Mn4Ir2H11 in P1, double counting: fixed, bands: r2scan, kelvin: 600
functional: r2SCAN+DMFT at 600 K with a fixed double counting, paramagnetic
E_g (DMFT, paramagnetic): 0.0 eV
largest screened local moment along one axis from paramagnetic DMFT: 4.14 μB
maximum instantaneous local moment along a single axis (DMFT): 4.21 μB

MoMnP in Pnma
functional: PBEsol+DMFT at 600 K with a fixed double counting, paramagnetic
E_g (DMFT, paramagnetic): 0.0 eV
mass renormalisation factor within DMFT: 2.00
electronic specific heat coefficient γ per formula unit from dynamical mean-field theory: 20.2 mJ/(mol K²)
maximum instantaneous local moment along a single axis (DMFT): 2.22 μB
largest screened local moment along one axis from paramagnetic DMFT: 1.12 μB

RbFeRh2O6 in R-3, double counting: fixed, kelvin: 600
functional: PBEsol+DMFT at 600 K with a fixed double counting, paramagnetic
E_g (DMFT, paramagnetic): 0.0 eV
largest screened local moment along one axis from paramagnetic DMFT: 2.90 μB
maximum instantaneous local moment along a single axis (DMFT): 3.20 μB

Zr2Fe3Ga in P63/mmc
functional: PBEsol+DMFT at 600 K with a fixed double counting, paramagnetic
E_g (DMFT, paramagnetic): 0.0 eV
mass renormalisation factor within DMFT: 2.80
electronic specific heat coefficient γ per formula unit from dynamical mean-field theory: 118.4 mJ/(mol K²)
maximum instantaneous local moment along a single axis (DMFT): 2.09 μB
largest screened local moment along one axis from paramagnetic DMFT: 1.10 μB

Fe13Zn3 in Amm2
functional: PBEsol+DMFT at 600 K with a fixed double counting, paramagnetic
E_g (DMFT, paramagnetic): 0.0 eV
maximum instantaneous local moment along a single axis (DMFT): 2.45 μB
largest screened local moment along one axis from paramagnetic DMFT: 2.02 μB

Ni2Pd9InSe2 in P4/mmm, double counting: fixed, bands: r2scan, kelvin: 600
functional: r2SCAN+DMFT at 600 K with a fixed double counting, paramagnetic
E_g (DMFT, paramagnetic): 0.0 eV
largest screened local moment along one axis from paramagnetic DMFT: 0.78 μB
maximum instantaneous local moment along a single axis (DMFT): 1.04 μB

Mn2Al in I4/mmm
functional: PBEsol+DMFT at 600 K with a fixed double counting, paramagnetic
E_g (DMFT, paramagnetic): 0.0 eV
maximum instantaneous local moment along a single axis (DMFT): 3.08 μB
largest screened local moment along one axis from paramagnetic DMFT: 2.65 μB

full-Heusler Co2FeAl
functional: PBEsol+DMFT at 600 K with a fixed double counting, paramagnetic
E_g (DMFT, paramagnetic): 0.0 eV
maximum instantaneous local moment along a single axis (DMFT): 2.78 μB
largest screened local moment along one axis from paramagnetic DMFT: 2.57 μB

NaNi4P3 in P4/mmm
functional: PBEsol+DMFT at 600 K with a fixed double counting, paramagnetic
E_g (DMFT, paramagnetic): 0.0 eV
mass renormalisation factor within DMFT: 1.28
electronic specific heat coefficient γ per formula unit from dynamical mean-field theory: 13.3 mJ/(mol K²)
maximum instantaneous local moment along a single axis (DMFT): 1.00 μB
largest screened local moment along one axis from paramagnetic DMFT: 0.07 μB